Within r²SCAN+U, beta-Li2TiO3 (space group C2/c, #15) is found to have a harmonic volumetric phonon heat capacity ρc_v at 298 K calculated with r²SCAN+U of 3.49 MJ/(m³·K).